We ran DFT (PBEsol) on AuZn3 in P63/mmc and found that its volume of the unit cell is 116.6 Å³ and its number of formula units Z is 2.
When MnCoO₂ in P-3m1, #164 is calculated with DFT (PBEsol), the cell volume is 34.82 Å³ and the number of atoms in the cell is 4.
We ran HSE06 hybrid DFT on InAl₂B₂As₅ in Imm2, #44 and found that its unit cell volume (Z = 2) is 392.5 Å³ and its volume per atom is 19.62 Å³.
When BaSbF₇ in P2₁/c, #14 is calculated with r2SCAN meta-GGA, the volume of the unit cell is 555.5 Å³ and the number of formula units Z is 4.
We ran PET-OMat-S (machine-learned potential) on SnSi₅ in P3m1, #156 and found that its unit cell volume (Z = 1) is 136.1 Å³.
We ran r2SCAN meta-GGA on Ca2PdTiO6 in P21/c and found that its volume of the conventional unit cell (20 atoms) is 224.6 Å³.
We ran PBE+rVV10L on TiMoSe₂Te₂ in P-6m2, #187 and found that its conventional cell volume is 141.4 Å³ and its number of formula units Z is 1.
When PbSnO₂ in Imma, #74 is calculated with DFT-LDA, the cell volume V is 284.7 Å³ and the number of formula units Z is 4.
When CaMg₄NbO₆ in C2/m, #12 is calculated with DFT (PBEsol), the unit cell volume (24 atoms) is 249.9 Å³.
We ran HSEsol+SOC on Fr₂ZnF₄ in I4/mmm, #139 and found that its volume of the unit cell is 270.6 Å³, its number of formula units Z is 2 and its volume per atom is 19.33 Å³.
When AuScS₂ in R-3m, #166 is calculated with r²SCAN+rVV10, the cell volume V (hexagonal axes) is 268.3 Å³ and the number of atoms in the cell is 12.
When KSrSb in Pnma is calculated with r2SCAN meta-GGA, the volume of the unit cell (12 atoms) is 481.2 Å³.
When CuGeSiP₃ in Cm, #8 is calculated with DFT (PBEsol), the volume of the conventional unit cell is 219.7 Å³, the number of formula units Z is 2 and the volume per atom is 18.31 Å³.
We ran rev-vdW-DF2 on As₂S₅ in C2/m, #12 and found that its cell volume is 323.7 Å³, its number of formula units Z is 2 and its volume per atom is 23.12 Å³.
We ran r²SCAN+rVV10 on Cs₃W₂Br₉ in R3m, #160 and found that its conventional cell volume (hexagonal axes, Z = 3) is 1396 Å³.
We ran PET-OMat-S+D3(BJ) (machine-learned potential) on Cs₂AgSb in Cmcm, #63 and found that its unit cell volume is 656.1 Å³ and its number of atoms in the cell is 16.